compound & space group & theory & result \\
\hline
BaCaHfZrO$_6$ & I$\bar{4}$, tetragonal & DFT-PBEsol & unit cell volume 271.8 Å³; number of formula units Z 2 \\
Mg$_2$In$_6$N & Fm$\bar{3}$m, cubic & DFT-PBEsol & unit cell volume (36 atoms) 824.0 Å³ \\
KNaHgTe$_2$ & I$\bar{4}$m2, tetragonal & hybrid DFT (HSE06) & unit cell volume 339.4 Å³; number of formula units Z 2 \\
CdSiO3 & P21/c & PBE0 & unit cell volume (Z = 12) 768.0 Å³ \\
Rb3GdBr6 & C2 & r2SCAN+rVV10 & unit cell volume (20 atoms) 863.0 Å³; volume per atom 43.15 Å³ \\
Sr$_2$Pd$_3$Sb$_3$ & Immm, orthorhombic & DFT (r2SCAN) & unit cell volume 800.6 Å³; number of formula units Z 4 \\
hafnium zirconate (HfZrO$_4$) & P$\bar{4}$m2, tetragonal & hybrid DFT (HSE06) & unit cell volume (6 atoms) 66.66 Å³ \\
CaZn$_2$P$_2$ & P$\bar{3}$m1, trigonal & DFT (r2SCAN) & unit cell volume (Z = 1) 95.00 Å³ \\
YNiSb & P6$_3$mc, hexagonal & DFT (r2SCAN) & unit cell volume 377.3 Å³; number of formula units Z 6 \\
MnTaMoIr & P$\bar{4}$3m, cubic & rVV10 & unit cell volume (16 atoms) 249.1 Å³ \\
GaAlSb$_2$ & R3m, rhombohedral & DFT (r2SCAN) & unit cell volume (hexagonal axes) 350.0 Å³; number of formula units Z 3; volume per atom 29.17 Å³ \\
ZrPd$_2$P$_2$ & P$\bar{3}$m1, trigonal & DFT (r2SCAN) & unit cell volume (5 atoms) 82.78 Å³ \\
Pd$_2$AsTe$_3$ & P$\bar{3}$m1, trigonal & DFT (r2SCAN) & unit cell volume 281.6 Å³; number of atoms in the cell 12; volume per atom 23.47 Å³ \\
Y$_2$Pt$_4$ZnIn$_3$ & P$\bar{4}$m2, tetragonal & DFT-PBEsol & unit cell volume (Z = 1) 201.5 Å³ \\
GeSiO$_4$ & I4$_1$/amd, tetragonal & DFT (r2SCAN) & unit cell volume 221.5 Å³; number of atoms in the cell 24; volume per atom 9.228 Å³ \\
Li3CuSbO5 & P-1, No. 2 & DFT-PBEsol & unit cell volume 191.0 Å³; number of atoms in the cell 20 \\
AlPt & R$\bar{3}$m, rhombohedral & DFT (r2SCAN) & unit cell volume (hexagonal axes, 6 atoms) 88.73 Å³ \\
Mo$_5$RuPtAl & Pmm2, orthorhombic & HISS & unit cell volume 118.1 Å³; number of atoms in the cell 8 \\
Mg$_2$Sc$_2$RhAg$_3$ & I4/mmm, tetragonal & hybrid DFT (HSE06) & unit cell volume 586.7 Å³; number of formula units Z 4 \\
Hf$_6$CO$_2$ & P$\bar{3}$1m, trigonal & HISS & unit cell volume 139.9 Å³; number of formula units Z 1 \\
K3YV2O8 & P-3m1 & BEEF-vdW & unit cell volume (Z = 1) 242.5 Å³; volume per atom 17.32 Å³ \\
cubic perovskite lead titanium oxide & - & HSE12 & unit cell volume (Z = 1) 59.95 Å³ \\
hexagonal La2O3 & P-3m1 & vdW-DF-cx & unit cell volume (Z = 1) 80.87 Å³ \\
Ga$_2$B$_2$N$_3$As & R3m, rhombohedral & PET-OMAD-S (machine-learned potential) & unit cell volume (hexagonal axes) 254.1 Å³; number of atoms in the cell 24 \\
BaPb$_2$ & Pnma, orthorhombic & DFT-PBEsol & unit cell volume 853.8 Å³; number of atoms in the cell 24 \\
Mn$_2$PtIn$_3$ & P4/mmm, tetragonal & DFT-PBEsol & unit cell volume 100.6 Å³; number of atoms in the cell 6; volume per atom 16.77 Å³ \\
CeP & Fm-3m & r2SCAN+rVV10 & unit cell volume 204.9 Å³; number of formula units Z 4 \\
ScB$_3$N$_4$ & P$\bar{6}$m2, hexagonal & PBE+D3(BJ) & unit cell volume 84.43 Å³; number of formula units Z 1; volume per atom 10.55 Å³ \\
LuHI & R$\bar{3}$m, rhombohedral & HSE06+D3(BJ) & unit cell volume (hexagonal axes, Z = 6) 370.7 Å³; volume per atom 20.59 Å³ \\
La$_3$C$_3$Cl$_2$ & P2$_1$/c, monoclinic & DFT (r2SCAN) & unit cell volume (Z = 4) 682.6 Å³; volume per atom 21.33 Å³ \\
NbCo & Pmma, orthorhombic & DFT (r2SCAN) & unit cell volume (4 atoms) 55.66 Å³ \\
BaZnPb$_3$ & Pm$\bar{3}$m, cubic & DFT (r2SCAN) & unit cell volume 167.2 Å³; number of formula units Z 1 \\